Calculated properties

* SnSc3 in Pm-3m: DFT-PBEsol elastic stiffness c44 43.38 GPa, isotropic Poisson ratio (VRH) 0.297, polycrystalline longitudinal elastic wave velocity vl 4.872 km s⁻¹, transverse sound velocity vt of the polycrystalline aggregate 2.619 km s⁻¹, Debye temperature ΘD from the average sound velocity 310.9 K
* Al2CuNi2 in P3m1: EAM (force field) elastic stiffness c44 17.91 GPa, isotropic Poisson ratio (VRH) 0.420, polycrystalline longitudinal elastic wave velocity vl 4.865 km s⁻¹, transverse sound velocity vt of the polycrystalline aggregate 1.807 km s⁻¹, Debye temperature ΘD from the average sound velocity 247.5 K
* Lu4SbSe3 in I4/mmm: MACE-MPA-0 (machine-learned potential) elastic stiffness c44 18.33 GPa, isotropic Poisson ratio (VRH) 0.301, polycrystalline longitudinal elastic wave velocity vl 3.701 km s⁻¹, transverse sound velocity vt of the polycrystalline aggregate 1.973 km s⁻¹, Debye temperature ΘD from the average sound velocity 227.8 K
* RhCuLaGe2 in I-4m2: PET-OMat-S (machine-learned potential) elastic stiffness c44 50.37 GPa, isotropic Poisson ratio (VRH) 0.318, polycrystalline longitudinal elastic wave velocity vl 4.387 km s⁻¹, transverse sound velocity vt of the polycrystalline aggregate 2.267 km s⁻¹, Debye temperature ΘD from the average sound velocity 284.1 K
* Sb2AlP2As in I4/mmm: DFT-PBEsol elastic stiffness c44 33.23 GPa, isotropic Poisson ratio (VRH) 0.246, polycrystalline longitudinal elastic wave velocity vl 5.329 km s⁻¹, transverse sound velocity vt of the polycrystalline aggregate 3.093 km s⁻¹, Debye temperature ΘD from the average sound velocity 373.9 K
* CrAgCuO4 in I-4: PET-MAD-S 1.6 (machine-learned potential) elastic stiffness c44 13.61 GPa, isotropic Poisson ratio (VRH) 0.432, polycrystalline longitudinal elastic wave velocity vl 4.095 km s⁻¹, transverse sound velocity vt of the polycrystalline aggregate 1.415 km s⁻¹, Debye temperature ΘD from the average sound velocity 194.8 K
* Pt9FeMn2 in P-3m1: PET-OMat-S (machine-learned potential) elastic stiffness c44 65.56 GPa, isotropic Poisson ratio (VRH) 0.328, polycrystalline longitudinal elastic wave velocity vl 4.107 km s⁻¹, transverse sound velocity vt of the polycrystalline aggregate 2.076 km s⁻¹, Debye temperature ΘD from the average sound velocity 280.6 K
* TaLaSr2O6 in R-3, at the lattice parameters of Ba2LaTaO6: MACE-MPA-0 (machine-learned potential) elastic stiffness c44 43.80 GPa, isotropic Poisson ratio (VRH) 0.269, polycrystalline longitudinal elastic wave velocity vl 5.108 km s⁻¹, transverse sound velocity vt of the polycrystalline aggregate 2.873 km s⁻¹, Debye temperature ΘD from the average sound velocity 373.0 K